Compound  Space group  System  Functional  Substitution energy E_sub [eV]
CuAlTe2 (copper aluminum ditelluride)  No. 122  tungsten incorporated on the copper sublattice (W_Cu), 1 out of 8  PET-OMat-S (machine-learned potential)  4.66
lead titanium niobium oxide (Pb2TiNbO6)  No. 123  bismuth incorporated on the lead sublattice (Bi_Pb), 1 out of 8  PBEsol  1.65
titanium cobalt silicide (TiCoSi)  No. 189  bismuth incorporated on the cobalt sublattice (Bi_Co), 1 out of 9  HSE06  3.51
mercury zinc telluride (Hg3ZnTe4)  No. 121  copper incorporated on the mercury sublattice (Cu_Hg) (site 1 of 2), 1 out of 12  MACE-MPA-0+D3(BJ) (machine-learned potential)  0.18